r2SCAN+rVV10 predicts that K2ZnCoH6 (P-3m1) has a magnetic moment per atom of 0.10 μ_B/atom.